Computed values

CaS14Si2Y6 (P3, no. 143) by the RPA on formation and cohesion (on r2SCAN's orbitals) => formation energy in the random phase approximation -1.98 eV atom⁻¹, RPA cohesive energy 5.22 eV atom⁻¹